Crystal, Symmetry, Case, Theory, Shortest Co···Co pair distance d_min [Å]
Mg2Sc2CoPd7Ga4, Immm, close pair, DFT-r2SCAN, 3.065